Calculated properties

DFT (r2SCAN) predicts that Y2SrS4 [Pnma, No. 62] (at T = 600 K) has a wavenumber below which vibrational modes carry 50% of the heat current of 50 cm^-1 and a wavenumber below which vibrational modes carry 90% of the heat current of 143 cm^-1.

DFT (r2SCAN) gives Nb2Sr2O7 [Cmc2_1, No. 36] an ε(0) of 48.8. Measurements on Nb2Sr2O7 (Cmc21) find a static permittivity of 48 (at 10 kHz).

hybrid DFT (HSE06) gives CuPt-ordered InGaAs2 [R3m] a theoretical band gap of 0.50 eV. When Ga0.5In0.5As (alloy) is measured, the band gap is 0.8 eV (polycrystal, 100 K, direct, n = 5e16 to 2.5e18 cm-3, photoconductivity).

PET-OMAD-S (machine-learned potential) predicts that MgRh2Ca2 [Immm, No. 71] (remark: without LO-TO splitting) has a highest Γ-point phonon frequency of 305 cm^-1.

r2SCAN+rVV10 predicts that V2ZnO2F8 [P-1, No. 2] has a mean Zn on-site force constant of 168 N/m, a mean V on-site force constant of 743 N/m, a mean O on-site force constant of 338 N/m and a mean F on-site force constant of 152 N/m.

DFT (r2SCAN) predicts that SnNi9Cr2 [P4/mmm, No. 123] has a magnetic moment of 0.35 μB per atom.

mTASK gives Tl3AsS4 [Pnma] (on the r2SCAN+rVV10 structure) a theoretical band gap of 2.55 eV. Experiment gives Tl3AsS4 (Pnma) a band gap of 1.8 eV.

r2SCAN+rVV10 with HSE06 band edges predicts that a Pm-3m Ni3Ge(110) contact on Pnma SrZrO3(001) (remark: this method failed a lab check: a barrier's change between two metals on one substrate) has an n-type barrier height of 1.50 eV and a p-type barrier height of 3.80 eV.

r2SCAN+U predicts that the (10-1) face of CaCo3P4O14 [P2_1/c, No. 14] (terminated by half a layer of O over Co, O (out of PO), O, P (out of PO), half a layer of O and O) has a specific surface energy of 0.87 J m-2.

DFT (r2SCAN) predicts that TiNi2Si3 [I4/mmm] has a V/N of 13.3 A^3/atom.

r2SCAN+U+rVV10 predicts that WRb2Cl4F2 [C2/m, No. 12] has a size of the spin moment per tungsten atom with spin-orbit interaction included of 0.85 μB.

DFT (r2SCAN) predicts that Pt3YP [P4mm, No. 99] has a density of states at the Fermi energy of 0.40 per eV per atom.

r2SCAN+rVV10 predicts that C11H20N2O4 [P-1, No. 2] has a ΔE_hull of 211 meV per atom, an atomisation energy per atom of 4.39 eV/atom and a crystallographic density D_x of 1.50 g/cm3.

DFT (PBEsol) predicts that Zr2SrBaO6 [Imm2, No. 44] (+1% uniaxial strain parallel to [100]) has a V/N of 14.2 A^3/atom.

r2SCAN+U predicts that ZnMoF6 [C2/m] has a magnetic moment of 0.25 μB per atom.

DFT (r2SCAN) gives Al3CuNi6 [P2_1/m, No. 11] a bare plasma frequency ω_pl of 3.70 eV, a root mean square (RMS) electron velocity on the Fermi surface of 3.35 ×10⁵ m/s, a figure of merit ρ_0λ of 13.0 ×10⁻¹⁶ Ω m², a ħω_p,min of 2.92 eV, a largest principal plasma frequency of 4.42 eV and a ρλ along the most favorable axis of 9.14 ×10⁻¹⁶ Ω m².

HSE06 with spin–orbit coupling predicts that holes in cubic perovskite YbCsF3 (remark: The holes are so heavy that they may hop rather than move in bands, which the calculation assumes) has a Seebeck coefficient S at T = 300 K and doping concentration 1e+18 cm⁻³ of 814 μV K⁻¹ and a Seebeck coefficient S at T = 300 K and doping concentration 1e+19 cm⁻³ of 616 μV K⁻¹.

r2SCAN+rVV10 gives Bi3CaSe6 [P2_1/m, No. 11] an orbital-resolved DOS at E_F for Ca 3d (eV⁻¹ per Ca atom) of 0.072, an orbital-resolved DOS at E_F for Bi 6s (eV⁻¹ per Bi atom) of 0.13, an orbital-resolved DOS at E_F for Bi 6p (eV⁻¹ per Bi atom) of 0.045 and an orbital-resolved DOS at E_F for Se 4p (eV⁻¹ per Se atom) of 0.52.

r2SCAN+U+rVV10 predicts that MnNiRb2Br6 [Fm-3m, No. 225] has a m_e* (DOS) of 1.2 m_0, a N_c at 300 K of 3.1e+19 cm^-3, a spacing of the two lowest conduction bands in the spin channel of the CBM of 0.83 eV, an E_CBM(opposite spin) − E_CBM of 1.65 eV, a hole effective mass of 1.3 m_0 and a density-of-states mass m_d* for holes of 5.5 m_0.

HSE06 fit to orders gives RbFeO2 [Cc] (transition: Curie) a Curie temperature T_C in the mean-field approximation (energy-mapping method, HSE06) of 1257 K, a Weiss temperature θ from exchange constants fitted to HSE06 spin-configuration energies of -1294 K and a magnon bandwidth from HSE06 energy mapping of 132 meV.

DFT (r2SCAN) predicts that Ca3Pd2As4 [C2/m] has a ρλ along the worst axis of 108 ×10⁻¹⁶ Ω m².

r2SCAN+U predicts that VSnLiCl6 [P-31c, No. 163] has a theoretical minimum vertical gap between the valence and conduction bands of 1.12 eV and a theoretical electronic band gap E_g with SOC included of 1.11 eV.

r2SCAN shifted to the HSE06 gap predicts that RhAuS2 [R-3m, No. 166] has a n_⊥c (λ = 589 nm) of 3.64 and a refractive index along the c axis at 589 nm of 4.12.

r2SCAN shifted to the HSE06 gap predicts that Sr2OsO6H [P1, No. 1] has a refractive index n (λ → ∞) of 2.15, an ion-clamped dielectric constant of 4.63, a 589 nm refractive index of 2.29, a birefringence in the long-wavelength limit of 0.202, an optical birefringence at 589 nm of 0.143 and an absorption threshold for vertical transitions at α = 1 μm⁻¹ of 1.70 eV.

HSEsol predicts that PtHfO4 [I4_1md, No. 109] (at the lattice parameters of GePtO4) has a min. optical phonon freq. at Γ (imag. as negative) of -211.1 cm^-1.

DFT (r2SCAN) gives Ag2Pd(SO4)2 [P-1] a B_0 of 41 GPa.

DFT (r2SCAN) predicts that Co4ZnS8 [F-43m, No. 216] has a 400–700 nm absorption cross section per volume of a sphere in water in the small-particle limit of 16 μm²/μm³ and a 700–1350 nm absorption cross section per volume of a sphere in water in the small-particle limit of 6.5 μm²/μm³.

DFT (r2SCAN) gives Ir4La2SbAs3 [P-4m2, No. 115] a Sb NQCC (absolute value) of 181 MHz and a highest-frequency Sb NQR line of 54.4 MHz.

DFT (r2SCAN) gives Y6As3TeS2 [C2/m] a d_NN(Y–As) of 2.78 Å, a d_NN(Y–S) of 2.85 Å and a d_NN(Y–Te) of 3.02 Å.

rev-vdW-DF2 predicts that WTiS2Se2 [P-3m1, No. 164] has an elastic stiffness coefficient c33 of 54.64 GPa, an elastic stiffness coefficient c44 of 19.82 GPa and a polycrystalline Poisson's ratio ν (Hill average) of 0.210.

r2SCAN+rVV10 predicts that bilayer Mg3Si4O10(OH)2 has a W_sep of 0.248 J m-2, an interfacial shear stiffness of 21.9 GPa/nm and a vertical separation Δz from the lower layer's top atom to the upper layer's bottom atom of 2.668 Å.

DFT (r2SCAN) predicts that NbYO3 [P2_1, No. 4] has an E_f of -3.32 eV/atom.